We ran PET-OMat-S (machine-learned potential) on Co₂Si (Fm3̄m, no. 225) and found that its frequency of the lowest Γ-point optical mode (negative values denote imaginary frequencies) is 236.7 cm^-1.